Task: estimate the DFT (r2SCAN) result for La5Sn3As [P63/mcm, No. 193] (remark: metallic, and in good metals electrons carry most of the heat).
Answer: Pugh's ductility index (B/G) 1.83, longitudinal speed of sound 3.79 km s⁻¹, shear wave velocity 2.13 km s⁻¹, mean sound velocity vm 2.37 km s⁻¹, ΘD 221 K and lower limit of lattice thermal conductivity 0.44 W/(m·K)